{"compound": "SmPS4", "space_group": "I41/acd", "method": "r2SCAN meta-GGA", "field gradient Vzz (P) [×10²¹ V/m²]": 0.35, "field gradient's asymmetry (P)": 0.95}
{"compound": "CoP4", "space_group": "P21/c", "method": "r2SCAN meta-GGA", "field gradient Vzz (Co) [×10²¹ V/m²]": -2.78, "field gradient's asymmetry (Co)": 0.19, "quadrupole coupling size (Co) [MHz]": 28.2, "highest NQR line (Co) [MHz]": 6.03}
{"compound": "Al4GaMg", "space_group": "Cmmm", "method": "r2SCAN meta-GGA", "field gradient Vzz (Mg) [×10²¹ V/m²]": -0.35, "field gradient's asymmetry (Mg)": 0.23, "quadrupole coupling size (Mg) [MHz]": 1.66, "highest NQR line (Mg) [MHz]": 0.493, "field gradient Vzz (Ga) [×10²¹ V/m²]": 2.59, "field gradient's asymmetry (Ga)": 0.16}
{"compound": "RuSnMnO6", "space_group": "P42nm", "method": "r2SCAN+U", "field gradient Vzz (Mn) [×10²¹ V/m²]": -2.98, "field gradient's asymmetry (Mn)": 0.79, "quadrupole coupling size (Mn) [MHz]": 23.7, "highest NQR line (Mn) [MHz]": 6.50, "field gradient Vzz (Sn) [×10²¹ V/m²]": -5.23, "field gradient's asymmetry (Sn)": 0.96}
{"compound": "CrAlGeO6", "space_group": "P42nm", "method": "r2SCAN+U", "field gradient Vzz (Al) [×10²¹ V/m²]": -0.48, "field gradient's asymmetry (Al)": 0.73, "quadrupole coupling size (Al) [MHz]": 1.71, "highest NQR line (Al) [MHz]": 0.473, "field gradient Vzz (Cr) [×10²¹ V/m²]": 8.12, "field gradient's asymmetry (Cr)": 0.32}
{"compound": "TlYCl4", "space_group": "C2/c", "method": "r2SCAN+rVV10", "field gradient Vzz (Tl) [×10²¹ V/m²]": -5.76, "field gradient's asymmetry (Tl)": 0.18, "field gradient Vzz (Y) [×10²¹ V/m²]": 4.04, "field gradient's asymmetry (Y)": 0.59}
{"compound": "ScYLa2P4", "space_group": "P2/m", "method": "r2SCAN meta-GGA", "field gradient Vzz (Y) [×10²¹ V/m²]": 0.27, "field gradient's asymmetry (Y)": 0.44, "field gradient Vzz (Sc) [×10²¹ V/m²]": -0.16, "field gradient's asymmetry (Sc)": 0.63, "quadrupole coupling size (Sc) [MHz]": 0.844, "highest NQR line (Sc) [MHz]": 0.173}
{"compound": "Y2Ir3PtGe4", "space_group": "P-4m2", "method": "r2SCAN meta-GGA", "field gradient Vzz (Y) [×10²¹ V/m²]": 4.42, "field gradient's asymmetry (Y)": 0.15}
{"compound": "ReCaO4", "space_group": "Pbcn", "method": "r2SCAN meta-GGA", "field gradient Vzz (Ca) [×10²¹ V/m²]": -1.44, "field gradient's asymmetry (Ca)": 0.07, "quadrupole coupling size (Ca) [MHz]": 1.43, "highest NQR line (Ca) [MHz]": 0.305, "field gradient Vzz (Re) [×10²¹ V/m²]": 10.2, "field gradient's asymmetry (Re)": 0.98}
{"compound": "CaIrZnGe2", "space_group": "I-4m2", "method": "r2SCAN meta-GGA", "field gradient Vzz (Ca) [×10²¹ V/m²]": -0.64, "field gradient's asymmetry (Ca)": 0.00, "quadrupole coupling size (Ca) [MHz]": 0.633, "highest NQR line (Ca) [MHz]": 0.136, "field gradient Vzz (Zn) [×10²¹ V/m²]": 1.39, "field gradient's asymmetry (Zn)": 0.00}
{"compound": "SnMnMg2O6", "space_group": "R3", "method": "r2SCAN+U", "field gradient Vzz (Mn) [×10²¹ V/m²]": -0.073, "field gradient's asymmetry (Mn)": 0.00, "quadrupole coupling size (Mn) [MHz]": 0.583, "highest NQR line (Mn) [MHz]": 0.175, "field gradient Vzz (Sn) [×10²¹ V/m²]": 2.16, "field gradient's asymmetry (Sn)": 0.00}
{"compound": "Sn2In9Ba3", "space_group": "Immm", "method": "r2SCAN meta-GGA", "field gradient Vzz (Sn) [×10²¹ V/m²]": -12.8, "field gradient's asymmetry (Sn)": 0.32}
{"compound": "Ca5GaBi6", "space_group": "C2/m", "method": "r2SCAN+rVV10", "field gradient Vzz (Ga) [×10²¹ V/m²]": 2.28, "field gradient's asymmetry (Ga)": 0.86, "quadrupole coupling size (Ga) [MHz]": 9.43, "highest NQR line (Ga) [MHz]": 5.27}
{"compound": "SnPt3Ba3", "space_group": "Cmcm", "method": "r2SCAN meta-GGA", "field gradient Vzz (Sn) [×10²¹ V/m²]": -4.96, "field gradient's asymmetry (Sn)": 0.65}
{"compound": "CeNaKBr6", "space_group": "P42nm", "method": "r2SCAN+rVV10", "field gradient Vzz (K) [×10²¹ V/m²]": 0.36, "field gradient's asymmetry (K)": 0.98, "quadrupole coupling size (K) [MHz]": 0.522, "highest NQR line (K) [MHz]": 0.300, "field gradient Vzz (Na) [×10²¹ V/m²]": 0.068, "field gradient's asymmetry (Na)": 0.37}
{"compound": "RuTlKBr6", "space_group": "P-31c", "method": "r2SCAN+rVV10", "field gradient Vzz (Ru) [×10²¹ V/m²]": 0.29, "field gradient's asymmetry (Ru)": 0.00, "quadrupole coupling size (Ru) [MHz]": 3.23, "highest NQR line (Ru) [MHz]": 0.970, "field gradient Vzz (Br) [×10²¹ V/m²]": -30.3, "field gradient's asymmetry (Br)": 0.57}
{"compound": "ReNa3Cl7", "space_group": "Cm", "method": "r2SCAN+rVV10", "field gradient Vzz (Re) [×10²¹ V/m²]": 6.01, "field gradient's asymmetry (Re)": 0.08, "quadrupole coupling size (Re) [MHz]": 282, "highest NQR line (Re) [MHz]": 84.4}
{"compound": "Ga16Co3La4", "space_group": "P4/mmm", "method": "r2SCAN meta-GGA", "field gradient Vzz (La) [×10²¹ V/m²]": -3.71, "field gradient's asymmetry (La)": 0.63, "quadrupole coupling size (La) [MHz]": 18.5, "highest NQR line (La) [MHz]": 3.80}
{"compound": "Ni4Ta5P4", "space_group": "I4/m", "method": "r2SCAN meta-GGA", "field gradient Vzz (Ni) [×10²¹ V/m²]": -2.54, "field gradient's asymmetry (Ni)": 0.38, "quadrupole coupling size (Ni) [MHz]": 9.95, "highest NQR line (Ni) [MHz]": 5.09, "field gradient Vzz (P) [×10²¹ V/m²]": 1.41, "field gradient's asymmetry (P)": 0.94}
{"compound": "BiLaSrBaO6", "space_group": "Pc", "method": "r2SCAN meta-GGA", "field gradient Vzz (Ba) [×10²¹ V/m²]": -10.5, "field gradient's asymmetry (Ba)": 0.45, "quadrupole coupling size (Ba) [MHz]": 60.0, "highest NQR line (Ba) [MHz]": 31.0, "field gradient Vzz (Sr) [×10²¹ V/m²]": -2.68, "field gradient's asymmetry (Sr)": 0.90}
{"compound": "Y2CoAl4Si2", "space_group": "I4/mmm", "method": "r2SCAN meta-GGA", "field gradient Vzz (Y) [×10²¹ V/m²]": 1.80, "field gradient's asymmetry (Y)": 0.00, "field gradient Vzz (Co) [×10²¹ V/m²]": 2.17, "field gradient's asymmetry (Co)": 0.00, "quadrupole coupling size (Co) [MHz]": 22.1, "highest NQR line (Co) [MHz]": 4.73}
{"compound": "RuFeBa2O6", "space_group": "Fm-3m", "method": "r2SCAN+U", "field gradient Vzz (Ba) [×10²¹ V/m²]": 0.25, "field gradient's asymmetry (Ba)": 0.00, "quadrupole coupling size (Ba) [MHz]": 1.45, "highest NQR line (Ba) [MHz]": 0.724, "field gradient Vzz (Fe) [×10²¹ V/m²]": 0.25, "field gradient's asymmetry (Fe)": 0.00}
{"compound": "VNbB3", "space_group": "Cmcm", "method": "r2SCAN meta-GGA", "field gradient Vzz (Nb) [×10²¹ V/m²]": 3.92, "field gradient's asymmetry (Nb)": 0.39, "quadrupole coupling size (Nb) [MHz]": 30.3, "highest NQR line (Nb) [MHz]": 4.99, "field gradient Vzz (V) [×10²¹ V/m²]": -2.70, "field gradient's asymmetry (V)": 0.20}
{"compound": "Al7Zn3Ag2", "space_group": "P2/m", "method": "r2SCAN meta-GGA", "field gradient Vzz (Ag) [×10²¹ V/m²]": -3.02, "field gradient's asymmetry (Ag)": 0.75}
{"compound": "Zn3Pd4Fe", "space_group": "P4/mmm", "method": "r2SCAN meta-GGA", "field gradient Vzz (Fe) [×10²¹ V/m²]": 3.23, "field gradient's asymmetry (Fe)": 0.00}
{"compound": "CaAcAgTe3", "space_group": "P21/m", "method": "r2SCAN+rVV10", "field gradient Vzz (Ag) [×10²¹ V/m²]": 1.51, "field gradient's asymmetry (Ag)": 0.31, "field gradient Vzz (Ca) [×10²¹ V/m²]": -0.59, "field gradient's asymmetry (Ca)": 0.09, "quadrupole coupling size (Ca) [MHz]": 0.586, "highest NQR line (Ca) [MHz]": 0.126}
{"compound": "Eu2MgIrO6", "space_group": "P21/c", "method": "r2SCAN meta-GGA", "field gradient Vzz (Mg) [×10²¹ V/m²]": -0.30, "field gradient's asymmetry (Mg)": 0.72, "quadrupole coupling size (Mg) [MHz]": 1.43, "highest NQR line (Mg) [MHz]": 0.395}
{"compound": "In4Mg6La", "space_group": "P-6m2", "method": "r2SCAN meta-GGA", "field gradient Vzz (La) [×10²¹ V/m²]": -4.44, "field gradient's asymmetry (La)": 0.00, "quadrupole coupling size (La) [MHz]": 22.1, "highest NQR line (La) [MHz]": 4.74}
{"compound": "Zn2FeRh3O8", "space_group": "R-3m", "method": "r2SCAN+U", "field gradient Vzz (Zn) [×10²¹ V/m²]": 1.09, "field gradient's asymmetry (Zn)": 0.02, "quadrupole coupling size (Zn) [MHz]": 3.23, "highest NQR line (Zn) [MHz]": 0.969, "field gradient Vzz (Fe) [×10²¹ V/m²]": 1.25, "field gradient's asymmetry (Fe)": 0.02}
{"compound": "Zn2CuFe", "space_group": "R-3m", "method": "r2SCAN meta-GGA", "field gradient Vzz (Zn) [×10²¹ V/m²]": -3.69, "field gradient's asymmetry (Zn)": 0.00, "quadrupole coupling size (Zn) [MHz]": 10.9, "highest NQR line (Zn) [MHz]": 3.27}
{"compound": "AlAgSc", "space_group": "P63/mmc", "method": "r2SCAN meta-GGA", "field gradient Vzz (Sc) [×10²¹ V/m²]": -1.81, "field gradient's asymmetry (Sc)": 0.00, "quadrupole coupling size (Sc) [MHz]": 9.65, "highest NQR line (Sc) [MHz]": 2.07, "field gradient Vzz (Ag) [×10²¹ V/m²]": 9.05, "field gradient's asymmetry (Ag)": 0.00}
{"compound": "CsH2I3", "space_group": "P-1", "method": "r2SCAN+rVV10", "field gradient Vzz (Cs) [×10²¹ V/m²]": -3.80, "field gradient's asymmetry (Cs)": 0.78, "quadrupole coupling size (Cs) [MHz]": 0.315, "highest NQR line (Cs) [MHz]": 0.063}